Task: estimate the r2SCAN+SOC result for VAg3SeS3 in R3m, #160 (remark: The undoped crystal's own electrons and holes change the coefficient by 10 μV/K or more up to 10¹⁸ per cm³ at 600 K and up to 10¹⁹ at 900 K, and the second set's often at heavier doping and lower temperature too. Those values hang on the gap, and on giving electrons and holes the same relaxation time. r2SCAN usually makes a gap too narrow. HSE06 gives these bands a gap of 1.67 eV).
Answer: intrinsic σ/τ along the a axis at 600 K 0.0074 ×10¹⁸ per Ω m s, intrinsic σ/τ along the a axis at 900 K 0.19 ×10¹⁸ per Ω m s, intrinsic σ/τ along c at 600 K 0.0067 ×10¹⁸ per Ω m s and intrinsic σ/τ along c at 900 K 0.17 ×10¹⁸ per Ω m s